Computed values

r2SCAN+rVV10 run on orthorhombic Cl1 F5 Ge1 O2 (space group C2221) finished: volume per atom = 13.2 Å^3/atom